Formula  Symmetry  System  Theory  Remark  Result
Ba3Fe2IrO9  P63mc  -  r2SCAN  -  mean spins with what they induce (Ir) 2.82 μB
Ni3Te4  R-3m  at 5 gigapascals  r2SCAN  -  density of states within about 0.2 eV of the Fermi level 0.655 states/eV per atom
FeSeF7  R-3m  -  r²SCAN+U+rVV10  -  density 2.67 g/cm³; energy above competing phases 149 meV/atom
K2CrRh2S6  C2/m  -  HSE06  -  calculated gap of one spin 2.76 eV
Ba3ZnNb2O9  P-3m1  Zn-on-Ba antisite defect (Zn_Ba), defect at 2d (1/3, 2/3, 0.34), optimal synthesis conditions for its formation  r²SCAN with HSE06 band edges  further charges may be stable  formation energy with Fermi level at valence band top (charge +3) -0.28 eV; formation energy with Fermi level at valence band top (charge +2) 0.45 eV; formation energy with Fermi level at valence band top (charge 0) 2.04 eV
SrMg (111) (Pm-3m)/La2O2S (0001) (P-3m1) contact  -  -  r²SCAN+rVV10 with HSE06 band edges  this method failed a lab check: a barrier's change between two metals on one substrate  electron barrier 0.54 eV; hole barrier 3.54 eV
Ag3ZnGa  C2/m  -  r2SCAN  -  interband ε2 (3 eV) 7.6; interband ε2 (5 eV) 3.7
K2LiVO4  C2/m  electrons  r²SCAN with spin–orbit coupling  The electrons are so heavy that they may hop rather than move in bands, which the calculation assumes  Seebeck coefficient at 600 K (doping 1e+18 per cm³) -832 μV/K; Seebeck coefficient at 600 K (doping 1e+19 per cm³) -634 μV/K; Seebeck coefficient at 600 K (doping 1e+20 per cm³) -435 μV/K; Seebeck coefficient at 600 K (doping 1e+21 per cm³) -238 μV/K
Ca2RhAgGa  Imm2  at the lattice parameters of Ca2RhCuGa  r2SCAN  -  lowest optical phonon at the zone centre (negative if imaginary) 85.31 cm⁻¹
Zr3S  I-4  -  r2SCAN  -  states at the Fermi level per eV per atom of its element (Zr 4d) 0.80; states at the Fermi level per eV per atom of its element (S 3p) 0.078
Pd2P2O7  C2/c  -  r²SCAN with spin–orbit coupling  The undoped crystal's own electrons and holes change the coefficient by 10 μV/K or more up to 10¹⁹ per cm³ at 900 K, and the second set's often at heavier doping and lower temperature too. Those values, of which some even have their sign reversed, hang on the gap, and on giving electrons and holes the same relaxation time. r2SCAN usually makes a gap too narrow. HSE06 gives these bands a gap of 2.85 eV; The holes are so heavy that they may hop rather than move in bands, which the calculation assumes  undoped Seebeck coefficient with scattering by density of states (600 K) -950 μV/K; undoped Seebeck coefficient with scattering by density of states (900 K) -648 μV/K
ZnAu11Ga9Sb9  P31m  -  r2SCAN  -  lattice constant a 7.641 Å; lattice constant c 13.08 Å
MoxW1−xSe2 (x = 0.5)/MoS2 vdW heterojunction  -  -  r²SCAN+rVV10 with HSE06 band edges  this method failed a lab check: barrier for holes  hole barrier from the lower sheet into the upper -0.793 eV
Ti2TaO2N3  Cmcm  -  HSE06  -  calculated least direct gap 2.28 eV; calculated band gap with spin-orbit coupling 2.23 eV; density 6.21 g/cm³; energy above competing phases -6 meV/atom
Sr2GaAlS5  Cmc21  -  r2SCAN  signs depend on the cell's orientation  second-harmonic coefficient (d31) -5.42 pm/V; second-harmonic coefficient (d33) -2.62 pm/V; second-harmonic coefficient (d32) 0.70 pm/V
C6H9N3S2  P21  -  r²SCAN+D3(BJ)  -  volume 11.6 Å³/atom